amorphous Zr68Hf16Y16 oxide was studied in r2SCAN+rVV10 (remark: a learned potential made the glass), where its phonon heat capacity Cv(100 K) in the harmonic approximation equals 0.162 J/(g K), its phonon heat capacity Cv(150 K) in the harmonic approximation equals 0.253 J/(g K), its phonon heat capacity Cv(200 K) in the harmonic approximation equals 0.323 J/(g K), its phonon heat capacity Cv(250 K) in the harmonic approximation equals 0.374 J/(g K), its phonon heat capacity Cv(300 K) in the harmonic approximation equals 0.411 J/(g K) and its phonon heat capacity Cv(400 K) in the harmonic approximation equals 0.457 J/(g K).

amorphous Al85Sc15 oxynitride with 13% N was studied in r2SCAN+rVV10 (remark: a learned potential made the glass), where its phonon heat capacity Cv(100 K) in the harmonic approximation equals 0.219 J/(g K), its phonon heat capacity Cv(150 K) in the harmonic approximation equals 0.389 J/(g K), its phonon heat capacity Cv(200 K) in the harmonic approximation equals 0.540 J/(g K), its phonon heat capacity Cv(250 K) in the harmonic approximation equals 0.663 J/(g K), its phonon heat capacity Cv(300 K) in the harmonic approximation equals 0.760 J/(g K) and its phonon heat capacity Cv(400 K) in the harmonic approximation equals 0.892 J/(g K).